At the r2SCAN meta-GGA level, Y3RhPd2Sn3 in P-62m, hexagonal shows an interband ε_2 at 0.5 eV of 9.2, an interband ε_2 at 0.75 eV of 6.9, an interband ε_2 at 1 eV of 5.7, an interband ε_2 at 1.25 eV of 23, an interband ε_2 at 1.5 eV of 25 and an interband ε_2 at 2 eV of 19.

At the GW (G0W0 from r2SCAN) level, Pb3SnTe4 in P4/mmm, tetragonal shows a calculated bandgap of 0.71 eV.

At the r2SCAN meta-GGA level, ordered CdGeAs0.5P1.5 in C2, monoclinic (absolute temperature 300 K) shows a median mean free path (MFP) of heat-conducting phonons of 310 nm, a median speed of heat-carrying phonons of 2.6 km/s and a median heat-carrier lifetime of 110 ps.

At the DFT (PBEsol) level, Nb4CuSi in P4/mcc, tetragonal shows a shear modulus μ of 92 GPa and a modulus of elasticity of 240 GPa.